{"compound": "MoPb2O5", "space_group": "P4mm", "method": "r2SCAN meta-GGA", "unit cell volume (Z = 1) [Å³]": 147.1}
{"compound": "Sr2NbMoO6", "space_group": "I4/m", "method": "r2SCAN meta-GGA", "conventional cell volume [Å³]": 259.4, "number of formula units Z": 2}
{"compound": "BaB6", "space_group": "Pm-3m", "method": "DFT (PBE)", "volume of the unit cell [Å³]": 78.10, "number of formula units Z": 1}
{"compound": "TmNi2B2C", "space_group": "I4/mmm", "method": "rVV10", "volume of the unit cell (Z = 2) [Å³]": 130.3}
{"compound": "Cr2Se2S", "space_group": "Pna21", "method": "r2SCAN+rVV10", "cell volume [Å³]": 365.8, "number of atoms in the cell": 20, "volume per atom [Å³]": 18.29}
{"compound": "CuCsSe", "space_group": "Cmcm", "method": "DFT (PBE)", "unit-cell volume [Å³]": 517.1, "number of atoms in the cell": 12, "volume per atom [Å³]": 43.09}
{"compound": "ScGeIO6", "space_group": "P312", "method": "WC", "remark": "doubtful: it relaxed to a cell whose proportions differ from the given one's by over 8%", "volume of the unit cell [Å³]": 103.4, "number of atoms in the cell": 9}
{"compound": "LiSi2BN4", "space_group": "Pmn21", "method": "r2SCAN meta-GGA", "unit cell volume [Å³]": 133.3, "number of atoms in the cell": 16, "volume per atom [Å³]": 8.330}
{"compound": "RuLaC2", "space_group": "Amm2", "method": "PET-OMat-S (machine-learned potential)", "cell volume V (8 atoms) [Å³]": 122.3}
{"compound": "S2MoO9", "space_group": "Cmmm", "method": "PW91", "unit cell volume (Z = 2) [Å³]": 281.7}
{"compound": "Cu3FrS2", "space_group": "P-3m1", "method": "PET-MAD-S 1.6+D3(BJ) (machine-learned potential)", "remark": "doubtful: it relaxed to a cell whose proportions differ from the given one's by over 8%", "volume of the conventional unit cell (Z = 1) [Å³]": 162.9}
{"compound": "Cd2SeTe", "space_group": "R3m", "method": "DFT-LDA", "unit-cell volume (hexagonal axes) [Å³]": 362.9, "number of formula units Z": 3, "volume per atom [Å³]": 30.24}
{"compound": "Ni24CaSr23O72", "space_group": "Cm", "method": "r2SCAN+U", "cell volume V [Å³]": 2880, "number of atoms in the cell": 240}
{"compound": "Y4GeBiSe2", "space_group": "Imma", "method": "PET-MAD-S 1.6 (machine-learned potential)", "unit cell volume [Å³]": 846.4, "number of atoms in the cell": 32, "volume per atom [Å³]": 26.45}
{"compound": "SnPd2Ca", "space_group": "Fm-3m", "method": "r2SCAN meta-GGA", "unit cell volume (16 atoms) [Å³]": 303.8}
{"compound": "CdHgPF", "space_group": "P-6m2", "method": "PBE+D3", "cell volume (Z = 1) [Å³]": 87.19}
{"compound": "C8H5ClO3", "space_group": "P21/c", "method": "r2SCAN+rVV10", "unit-cell volume (Z = 4) [Å³]": 693.6}
{"compound": "PdAuO2", "space_group": "P63/mmc", "method": "r2SCAN meta-GGA", "conventional cell volume (Z = 2) [Å³]": 108.3, "volume per atom [Å³]": 13.54}
{"compound": "ReFe2O6", "space_group": "P42/mnm", "method": "r2SCAN+rVV10", "volume of the conventional unit cell [Å³]": 187.4, "number of formula units Z": 2}
{"compound": "AlSCl", "space_group": "C2/m", "method": "r2SCAN+D3(BJ)", "unit cell volume [Å³]": 282.7, "number of atoms in the cell": 12}
{"compound": "CsS2", "space_group": "I4/mmm", "method": "revPBE", "unit-cell volume (6 atoms) [Å³]": 241.4}
{"compound": "VMoS4", "space_group": "Cm", "method": "rVV10", "unit cell volume [Å³]": 215.1, "number of formula units Z": 2}
{"compound": "TlKCl4", "space_group": "I41/a", "method": "DFT (PBEsol)", "unit cell volume (Z = 4) [Å³]": 722.9}
{"compound": "Co2SrH6", "space_group": "P63/mcm", "method": "r2SCAN meta-GGA", "unit cell volume (Z = 2) [Å³]": 163.8}